Calculated properties

Formula	Symmetry	Case	Method	Remark	Formation energy with Fermi level in mid gap [eV]
GaSe	C2/m	Sb on Se's site, site 4i at 0.34 0 0.32, in the growth that favours it most	r2SCAN+rVV10 with HSE06 band edges	further charges may be stable	0.61
MgZn2S3	Imm2	interstitial S, in the growth that favours it most	r2SCAN with HSE06 band edges	further charges may be stable	1.79
antifluorite Na2Se	Fm-3m	Na vacancy, in the growth that favours it most	r2SCAN+rVV10 with HSE06 band edges	further charges may be stable	0.64
4H-CSi	-	substitutional scandium impurity at the carbon site, site 2b at 1/3 2/3 0.44, in the growth that favours it most	r2SCAN with HSE06 band edges	further charges may be stable	8.69
La3O6Y	R-3	yttrium-on-lanthanum antisite defect, in the growth that favours it most	r2SCAN with HSE06 band edges	-	0.29
Ca3O6Te	P21/c	substitutional carbon impurity at the oxygen site, site 4e at 0.26 0.73 0.43, in the growth that favours it most	r2SCAN with HSE06 band edges	-	6.47